Sn5Li2 [P4/mbm]
functional: DFT (r2SCAN)
mean net atomic charge of Li from Bader analysis: 0.87 e
mean net atomic charge of Sn from Bader analysis: -0.35 e

TaTiS3 [P2_1/m]
functional: DFT (r2SCAN)
mean net atomic charge of Ti from Bader analysis: 1.65 e
mean net atomic charge of Ta from Bader analysis: 1.74 e
mean net atomic charge of S from Bader analysis: -1.13 e

La2SnSe [I41/amd]
functional: r2SCAN+rVV10
mean net atomic charge of La from Bader analysis: 1.55 e
mean net atomic charge of Sn from Bader analysis: -1.68 e
mean net atomic charge of Se from Bader analysis: -1.41 e

MOF-76 (C9H3DyO6)
functional: r2SCAN+rVV10
mean net atomic charge of Dy from Bader analysis: 2.32 e
mean net atomic charge of H from Bader analysis: 0.11 e
mean net atomic charge of C from Bader analysis: 0.57 e
mean net atomic charge of O from Bader analysis: -1.29 e

Cu4ZrY2Si4 [Immm]
functional: DFT (r2SCAN)
mean net atomic charge of Y from Bader analysis: 1.64 e
mean net atomic charge of Zr from Bader analysis: 1.53 e
mean net atomic charge of Cu from Bader analysis: -0.35 e
mean net atomic charge of Si from Bader analysis: -0.85 e

FeOF [Pmn21]
functional: r2SCAN+U
mean net atomic charge of Fe from Bader analysis: 1.99 e
mean net atomic charge of O from Bader analysis: -1.19 e
mean net atomic charge of F from Bader analysis: -0.79 e

Ga8ZnPt6 [R-3]
functional: DFT (r2SCAN)
mean net atomic charge of Pt from Bader analysis: -1.13 e
mean net atomic charge of Zn from Bader analysis: 0.63 e
mean net atomic charge of Ga from Bader analysis: 0.77 e

C8H14O10 [P2_1/c]
functional: r2SCAN+rVV10
mean net atomic charge of C from Bader analysis: 0.85 e
mean net atomic charge of H from Bader analysis: 0.40 e
mean net atomic charge of O from Bader analysis: -1.25 e

Au3AgBa8 [R-3m]
functional: r2SCAN+rVV10
mean net atomic charge of Ba from Bader analysis: 0.81 e
mean net atomic charge of Ag from Bader analysis: -1.49 e
mean net atomic charge of Au from Bader analysis: -1.67 e

AlCuRhZr [F-43m]
functional: DFT (r2SCAN)
mean net atomic charge of Zr from Bader analysis: 1.61 e
mean net atomic charge of Rh from Bader analysis: -2.09 e
mean net atomic charge of Cu from Bader analysis: -0.74 e
mean net atomic charge of Al from Bader analysis: 1.23 e

CuKCs4O2S [P4/mmm]
functional: r2SCAN+rVV10
mean net atomic charge of Cs from Bader analysis: 0.75 e
mean net atomic charge of K from Bader analysis: 0.82 e
mean net atomic charge of Cu from Bader analysis: 0.35 e
mean net atomic charge of O from Bader analysis: -1.34 e
mean net atomic charge of S from Bader analysis: -1.50 e

C11H12O4 [Cc]
functional: r2SCAN+rVV10
mean net atomic charge of C from Bader analysis: 0.30 e
mean net atomic charge of H from Bader analysis: 0.11 e
mean net atomic charge of O from Bader analysis: -1.16 e

TlK3Po2 [Ibam]
functional: r2SCAN+rVV10
mean net atomic charge of K from Bader analysis: 0.77 e
mean net atomic charge of Tl from Bader analysis: 0.19 e
mean net atomic charge of Po from Bader analysis: -1.25 e

RuYLa [I4mm]
functional: r2SCAN+rVV10
mean net atomic charge of La from Bader analysis: 0.84 e
mean net atomic charge of Y from Bader analysis: 1.07 e
mean net atomic charge of Ru from Bader analysis: -1.91 e

Mn2RuN [R3m]
functional: DFT (r2SCAN)
mean net atomic charge of Mn from Bader analysis: 1.01 e
mean net atomic charge of Ru from Bader analysis: -0.53 e
mean net atomic charge of N from Bader analysis: -1.49 e

GaPdLi2 [F-43m]
functional: DFT (r2SCAN)
mean net atomic charge of Li from Bader analysis: 0.84 e
mean net atomic charge of Pd from Bader analysis: -1.39 e
mean net atomic charge of Ga from Bader analysis: -0.30 e